First-principles data

Li3AuO3 (No. 12); HSE; heat of formation -1.37 eV/atom